{"compound": "CuBaF5", "space_group": "Imma, no. 74", "method": "DFT-r2SCAN", "total spin moment [μB/formula unit]": 0.00}